First-principles data

K$_{3}$TaSe$_{4}$ (Pnma, #62) by r2SCAN+rVV10 with independent particles and HSE06's gap → α(589 nm) 0.00 per μm